Calculated properties

- MnHfO3 in Pna21: r²SCAN+U cell volume 235.0 Å³, number of atoms in the cell 20
- rhombohedral Y2AsSb in R-3m, rhombohedral: SevenNet-l3i5 (machine-learned potential) cell volume V (hexagonal axes) 329.7 Å³, number of formula units Z 3, volume per atom 27.47 Å³
- wurtzite aluminium phosphide: revPBE+D3(BJ) conventional cell volume 79.56 Å³, number of formula units Z 2, volume per atom 19.89 Å³
- tetragonal Ni-Pt-Al compound NiPtAl2 in P4/mmm, tetragonal: MACE-MPA-0 (machine-learned potential) conventional cell volume (Z = 1) 53.70 Å³
- tetragonal Co-Au compound Co4Au5 in I4/mmm, tetragonal: r2SCAN cell volume V 269.3 Å³, number of atoms in the cell 18
- CrB-type scandium monosilicide: OFR2 unit cell volume 143.0 Å³, number of atoms in the cell 8
- tetragonal Ce-Ni-Ga compound Ce2NiGa12 in P4/nbm, tetragonal: r2SCAN unit-cell volume 557.1 Å³, number of formula units Z 2
- In2Ga2AsSb3 in Cm: PBEsol conventional cell volume 478.9 Å³, number of formula units Z 2, volume per atom 29.93 Å³